DFT results

When Fr2K4I4BrCl (space group Cm) is calculated with DFT (PBEsol), the polycrystalline shear wave velocity is 1.226 km s⁻¹ and the elastic Debye temperature θ_D is 115.2 K.
We ran r2SCAN meta-GGA on cubic Fe6NiPtN2 (space group Fm-3m) and found that its polycrystalline shear wave velocity is 2.623 km s⁻¹ and its elastic Debye temperature θ_D is 394.1 K.
We ran DFT (PBEsol) on monoclinic Cs3Bi3SeS5 (space group Cm) and found that its polycrystalline shear wave velocity is 1.856 km s⁻¹, its elastic Debye temperature θ_D is 197.7 K and its directional harmonic mean hole mass ⟨1/m_h*⟩⁻¹ is 1.513 m_0.
We ran PET-OMat-S (machine-learned potential) on Hg3Mg2Zn2Se7 (space group P1) and found that its polycrystalline shear wave velocity is 1.754 km s⁻¹ and its elastic Debye temperature θ_D is 194.1 K.
We ran PET-MAD-S 1.6 (machine-learned potential) on orthorhombic ZnSiSbAs (space group I212121) and found that its polycrystalline shear wave velocity is 2.728 km s⁻¹ and its elastic Debye temperature θ_D is 310.6 K.
When cubic SrCaAlNbO6 (space group F-43m) is calculated with AM05, the polycrystalline shear wave velocity is 4.693 km s⁻¹ and the elastic Debye temperature θ_D is 686.7 K.
We ran PET-OMat-S (machine-learned potential) on trigonal Cu2SnBi (space group P3m1) and found that its polycrystalline shear wave velocity is 1.614 km s⁻¹ and its elastic Debye temperature θ_D is 196.9 K.
When monoclinic K2PbHfSe4 (space group P2/m) is calculated with r2SCAN meta-GGA, the polycrystalline shear wave velocity is 2.079 km s⁻¹ and the elastic Debye temperature θ_D is 223.8 K.
We ran DFT (PBEsol) on YScAl2O6 (space group R-3) and found that its polycrystalline shear wave velocity is 4.675 km s⁻¹ and its elastic Debye temperature θ_D is 683.1 K.
When triclinic ZnCd3P8 (space group P1) is calculated with SevenNet-0 (machine-learned potential), the polycrystalline shear wave velocity is 1.788 km s⁻¹ and the elastic Debye temperature θ_D is 211.1 K.